Computed values

Task: estimate the LDA result for PtCoAl (C2/m).
Answer: density of states within about 0.2 eV of the Fermi level 1.024 states/eV per atom, spin polarisation near the Fermi level -60.22 % and largest spin moment on one atom 1.236 μB